Calculated properties

Q: What does r2SCAN meta-GGA give for Sc2AgAl2 (C2/m)?
A: The plasma frequency is 2.81 eV, the rms Fermi velocity is 3.13 ×10⁵ m/s, the resistivity times mean free path is 21.2 ×10⁻¹⁶ Ω m², the lowest plasma frequency is 2.47 eV, the highest plasma frequency is 3.27 eV and the resistivity times mean free path along best axis is 17.0 ×10⁻¹⁶ Ω m².

Q: What does r²SCAN+rVV10 give for La3BiS6 (R-3, No. 148)?
A: The electron density of states mass is 2.3 m_e, the effective density of conduction states at 300 K is 8.7e+19 per cm³, the distance to the next conduction band is 0.00 eV, the hole mass is 1.5 m_e, the hole density of states mass is 2.9 m_e and the effective density of valence states at 300 K is 1.2e+20 per cm³.